Computed values

Crystal & Space group & System & Functional & Bulk modulus B [GPa] \\
\hline
Ni$_8$Nb & I4/mmm & - & r2SCAN & 223 \\
inverse spinel In$_2$MgO$_4$ & P4$_1$22 & - & r2SCAN & 155 \\
SnCuNi$_3$Ca$_2$Si & P3m1 & at the lattice parameters of Ca$_2$Ni$_3$CuSiGe & MACE-MPA-0 (machine-learned potential) & 68 \\
Ga$_2$Ca$_2$SrSi$_2$ & Immm & - & r2SCAN & 54 \\
AgAu5Ga & P4/mmm & - & r2SCAN & 128 \\
Co21In2B6 & Fm-3m & - & r2SCAN & 202 \\
YbNbO4 & C2/c & - & r2SCAN & 158 \\
Ca3InAl & Cmcm & - & r2SCAN & 30 \\